DFT results

formula, symmetry, functional, result
tetragonal Sc₈CdS₄, I4/m, r2SCAN, cell volume (Z = 2) 537.4 Å³
cubic Sc₃La, Pm3̄m, LDA, conventional cell volume (4 atoms) 99.78 Å³; volume per atom 24.95 Å³
KFeRhS3, P21/m, r2SCAN, unit-cell volume 247.9 Å³; number of atoms in the cell 12; volume per atom 20.66 Å³
tetragonal Ga₈NiHf₂, P4/mmm, r2SCAN, unit cell volume 178.2 Å³; number of atoms in the cell 11
CaMgSi, Pnma, r2SCAN+rVV10, volume of the unit cell 271.6 Å³; number of formula units Z 4; volume per atom 22.63 Å³
ZnPbTe2, P4/mmm, optB88-vdW, unit cell volume 121.1 Å³; number of atoms in the cell 4
cubic CaH₂, Fm3̄m, PBEsol, unit cell volume (Z = 4) 154.6 Å³
trigonal VPbNaF₆, P3̄1c, r2SCAN+U, volume of the conventional unit cell 272.9 Å³; number of atoms in the cell 18
rhombohedral GaInS₂, R3m, PBE+D3, volume of the unit cell (hexagonal axes) 290.2 Å³; number of formula units Z 3
tetragonal NbMnBa₃O₇, I4mm, r2SCAN+U, unit-cell volume (24 atoms) 356.2 Å³
tetragonal Pd₂Ti₃Hf, P4mm, r2SCAN, conventional cell volume 100.7 Å³; number of formula units Z 1
orthorhombic perovskite GaLaO₃, -, vdW-DF3-opt2, unit cell volume (20 atoms) 238.8 Å³
Ru2ZnSi2, I4/mmm, r2SCAN, unit-cell volume 152.8 Å³; number of atoms in the cell 10; volume per atom 15.28 Å³
monoclinic Zr₁₁P₄S₂₄, C2/m, r2SCAN+rVV10, volume of the conventional unit cell (Z = 2) 1745 Å³; volume per atom 22.37 Å³
Ba2Zr7O16, R-3, r2SCAN, "volume of the unit cell (hexagonal axes, Z = 3) 988.5 Å³"
trigonal EuMg₂As₂, P3̄m1, PBEsol+D3(BJ)+U, volume of the conventional unit cell (5 atoms) 115.0 Å³
orthorhombic CoLa₂O₄, Cmce, r2SCAN+U, unit-cell volume 390.0 Å³; number of formula units Z 4; volume per atom 13.93 Å³
rhombohedral BaNdO₄B, R32, r2SCAN, volume of the unit cell (hexagonal axes) 963.3 Å³; number of atoms in the cell 63
CdSb-type ZnSb, -, PBEsol, cell volume V 380.8 Å³; number of formula units Z 8; volume per atom 23.80 Å³
tetragonal Co₄ScLa₃Ge₂Si₂, I4mm, r2SCAN+rVV10, conventional cell volume (24 atoms) 460.0 Å³; volume per atom 19.16 Å³
orthorhombic Cu₁₀AuAg₅, Immm, r2SCAN, cell volume V (Z = 2) 439.8 Å³
rhombohedral Au₃YSm₂Sb₄, R3̄m, r2SCAN, cell volume (hexagonal axes) 801.9 Å³; number of atoms in the cell 30; volume per atom 26.73 Å³
cubic Fe₄YbP₁₂, Im3̄, r2SCAN, cell volume V 467.5 Å³; number of atoms in the cell 34
Zr2Ni3Al5, R3m, r2SCAN, "volume of the unit cell (hexagonal axes, 90 atoms) 1320 Å³"